Zn3NbTi4 [Pmmm] was studied in r2SCAN (remark: metallic, and in good metals electrons carry most of the heat), where its B/G equals 2.26, its longitudinal sound velocity v_L equals 5.53 km s⁻¹, its transverse sound velocity equals 2.91 km s⁻¹, its average sound velocity equals 3.26 km s⁻¹, its θ_D equals 386 K and its glass limit of κ_lat equals 1.0 W m⁻¹ K⁻¹.

Pt3CrO8 [P63mc] was studied in r2SCAN, where its Δa/a (%) per 1% ΔV/V equals 0.18 and its percent expansion of the c axis for 1% volume expansion equals 0.64.

Within r²SCAN+rVV10, SrBa2S3 [P-3m1] is found to have a root-mean-square displacement of Ba along one axis at 0 K of 0.039 Å, a root-mean-square displacement of Sr along one axis at 0 K of 0.043 Å and a root-mean-square displacement of S along one axis at 0 K of 0.056 Å.

BaSeS [Cccm] was studied in r²SCAN+rVV10, where its band-gap shift per unit pressure equals 20.2 meV/GPa, its computed derivative of the band gap with respect to ln V equals -0.90 eV, its computed slope of the minimum direct gap vs. ln(V/V_0) equals -1.37 eV and its hydrostatic bulk modulus equals 44.5 GPa.

Within BEEF-vdW, SrCO3 [R3m] is found to have a lowest zone-center optical phonon frequency (negative if imaginary) of 57.30 cm^-1.

Within r²SCAN + spin-orbit coupling, holes in InSb2Se [C2/m] (remark: The undoped crystal's own electrons and holes change the coefficient by 10 μV/K or more up to 10¹⁹ per cm³ at 300 K, up to 10²⁰ at 600 K and up to 10²⁰ at 900 K, and the second set's often at heavier doping and lower temperature too. Those values hang on the overlap, and on giving electrons and holes the same relaxation time. r2SCAN can close a real gap. HSE06 gives these bands a gap of 0.17 eV) is found to have a thermoelectric power (TEP) at 600 K with doping of 1e+18 per cubic centimetre of 20 μV/K, a thermoelectric power (TEP) at 600 K with doping of 1e+19 per cubic centimetre of 44 μV/K, a thermoelectric power (TEP) at 600 K with doping of 1e+20 per cubic centimetre of 125 μV/K and a thermoelectric power (TEP) at 600 K with doping of 1e+21 per cubic centimetre of 34 μV/K.

Within r2SCAN, W2CuLi2O8 [P-1] (temperature: 600 K) is found to have an upper cut-off frequency enclosing 50% of the integrated spectral thermal conductivity κ(ω) of 57 cm^-1 and an upper cut-off frequency enclosing 90% of the integrated spectral thermal conductivity κ(ω) of 305 cm^-1.

Within r2SCAN, Co3CeB2 [P6/mmm] is found to have a reflectance at 450 nm of 56 %, a reflectance at 550 nm of 56 %, a reflectance at 633 nm of 56 % and a reflectance at 650 nm of 56 %.

Within r2SCAN, YZnGa [Imm2] is found to have a L* (CIELAB colour) of 72, an a* value of 9, a CIELAB b* of 4 and a chroma in the CIE L*a*b* colour space of 9.

Within r2SCAN, TiAl3 [I4/mmm] is found to have a cell volume per atom of 15.6 Å³ per atom.

VHfCN [P-6m2] (lattice parameters set to HfNbCN values) was studied in HSE06 (remark: doubtful: the average over energy may be far from the value at the Fermi level itself, and can even change the other way), where its density of electronic states g(E) within roughly 0.2 eV on either side of the Fermi level equals 0.180 states/eV per atom.

Mn5B2 [C2/c] (uniaxial strain ε = +2% along [010]) was studied in HSE12s (remark: doubtful: the result may owe much to the strain of another method's geometry), where its density of electronic states g(E) within roughly 0.4 eV on either side of the Fermi level equals 0.326 states/eV per atom, its spin polarisation in the vicinity of the Fermi level equals -30.94 % and its largest atomic spin magnetic moment equals 3.427 μ_B.

a ScPt3(100)/NaCl(100) Schottky contact was studied in r²SCAN+rVV10 with HSE06 band edges (remark: this method failed a lab check: a barrier's change between two metals on one substrate), where its n-type Schottky barrier equals 2.00 eV and its p-type Schottky barrier equals 4.69 eV.

a bilayer with Mo0.75W0.25Se2 on top of SnSe2 was studied in r²SCAN+rVV10, where its binding energy per unit area equals 15.1 meV/Å^2, its interlayer distance d equals 3.49 Å and its interfacial dipole step ΔV equals -0.00243 eV.

Pd9AuIn2 [P4/mmm] was studied in r2SCAN, where its bulk modulus B equals 166 GPa.

Within HSE06, V2CeRb3O8 [P-3m1] is found to have a max abs(m) in Ce atomic spheres of 0.94 μ_B.

CoFe2Sb3 [P63/mmc] was studied in r2SCAN, where its modulus of rigidity equals 56 GPa and its E-modulus equals 138 GPa.

U2Cs2O7 [C2/m] was studied in r²SCAN+U, where its density ρ equals 6.48 g cm⁻³ and its energy relative to competing phases equals 0 meV/atom.

AgMg(110) deposited on Sc-ended ScB2(0001) (aluminium diboride type) was studied in r²SCAN+rVV10, where its interfacial work of separation equals 2.34 J/m^2, its W_ad (capped at 2γ_metal) equals 2.18 J/m^2, its Young's contact angle equals 0 ° and its equilibrium interfacial distance d_0 equals 2.62 Å.

S_N in c-BN was studied in HSE06 (remark: further charges may be stable), where its ε(0/+1) − E_v equals 5.69 eV and its E_c − ε(0/+1) equals 0.11 eV. When BN (cubic, F-43m) is measured, the defect level below the conduction band is 0.32 eV (single crystal, for S, donor, activation energy).

Hf5Te4(110) covered by tetragonal YSi2(101) was studied in r²SCAN+rVV10, where its interfacial work of separation equals 1.23 J/m^2, its shortest nearest-neighbor distance across the interface equals 2.66 Å and its interfacial contact potential equals 0.16 eV.

ICl3 [P-1] was studied in r²SCAN+rVV10, where its V_zz at the I nucleus equals -176 ×10²¹ V/m², its EFG asymmetry (I) equals 0.06, its magnitude of e²qQ/h at the I site equals 2931 MHz and its highest ν_NQR(I) equals 879 MHz.

Within r2SCAN, NdAl2Ge2 [P-3m1] (remark: metallic, and in good metals electrons carry most of the heat) is found to have a B/G of 1.90, a longitudinal sound velocity v_L of 4.97 km s⁻¹, a transverse sound velocity of 2.77 km s⁻¹, an average sound velocity of 3.08 km s⁻¹, a θ_D of 329 K and a glass limit of κ_lat of 0.75 W m⁻¹ K⁻¹.

Within PBEsol, Zr5Se4 [I4/m] (+2% strain along the [110] axis, no transverse cell relaxation) is found to have a density of electronic states g(E) within roughly 0.2 eV on either side of the Fermi level of 0.651 states/eV per atom, a strain energy of 3.316 meV/atom and a σ (uniaxial, tension positive) of 2.435 GPa.